| Crystal | Symmetry | Theory | Remark | Result |
|---|---|---|---|---|
| BMn2Pd2 | P4/mmm, No. 123 | r²SCAN | - | highest magnetic moment on any atom 3.26 μ_B; saturation magnetization 0.00 T; spin polarization ratio at the Fermi energy (absolute value) 0.00 %; energy by which FM order is favored over the best competing order -19 meV per magnetic atom |
| Gd7InNb8O32 | C2, No. 5 | r²SCAN | the magnetic order is undecided | highest magnetic moment on any atom 6.88 μ_B; saturation magnetization 0.14 T; energy by which FM order is favored over the best competing order -1 meV per magnetic atom |